Calculated properties

* Mg3Zr4N7 (R3): DFT-r2SCAN shear modulus of elasticity 151 GPa, modulus of elasticity in tension 365 GPa
* Sr3(BO3)As (P63/mmc): DFT-r2SCAN bulk modulus 60 GPa
* LaAgTiO₄(1 0 1) surface (No. 129), top layer O, then La: DFT-r2SCAN occupied surface-state energy relative to the VBM 0.23 eV, empty surface state depth below E_C 0.14 eV, half the trace of the surface stress tensor (tensile positive) 0.6 N/m
* Fe2NiRh (Cmmm): DFT-r2SCAN EFG V_zz (Rh) -3.25 ×10²¹ V/m², asymmetry parameter of the electric field gradient at Rh 0.31